crystal	symmetry	system	functional	result
Ta₂AlC MAX phase	-	biaxially strained by -3% in the (11-20) plane, cell otherwise fixed	DFT-r2SCAN	average nearest-neighbor distance 2.292 Å; shortest C–X distance (X in the first shell) 2.137 Å; d_max from C to its first coordination shell 2.154 Å
MgTi2O5	P21	-	DFT-r2SCAN	electron effective mass for density of states calculations 5.7 mₑ; conduction-band effective DOS at room temperature 3.4e+20 cm^-3; energy difference between the first and second conduction bands 0.00 eV; mh 3.1 mₑ; hole density-of-states effective mass 3.5 mₑ; valence band effective density of states Nv at room temperature 1.6e+20 cm^-3
MgS	P63mc	-	DFT-r2SCAN	electron eff. mass (ab plane) 0.29 mₑ; effective mass of electrons along the crystallographic c axis 0.28 mₑ
ordered Ca₂Mg₀.₅Zn₀.₅In	No. 166	-	DFT-r2SCAN	unscreened intraband plasma energy 4.11 eV; lowest plasmon energy 10.41 eV; plasmonic quality factor −ε1/ε2 at 633 nm 0.02; solar-weighted absorptance of an optically thick sample 37 %; VLT (10 nm film) 26 %; spectral width of the hyperbolic regime 0.00 eV
SmRhIn	No. 189	-	DFT-r2SCAN	occupation n_5p per In atom 2.0; indium 5p band centre (filled states only, Fermi level at zero) -2.47 eV
OsSb₄	No. 12	-	DFT-r2SCAN	r2SCAN Boltzmann-transport lattice thermal conductivity κl along the best-conducting direction at room temperature 19.05 W/(m K)
Ru₂AuAl₃	-	slab model of the (110) surface, thickness ≈ 11 Å, indices referred to the ordered cell, Mg substituted for the outermost Al	DFT-r2SCAN	work function φ 4.21 eV
Yb₂AlSi₂	No. 127	-	DFT-r2SCAN	pressure derivative of the highest mode frequency 5.8 cm-1/GPa; Grüneisen parameter γi of the highest-wavenumber mode 1.09; min. Grüneisen γ (modes ≥ 50 cm-1) 1.09; elastic bulk modulus 76 GPa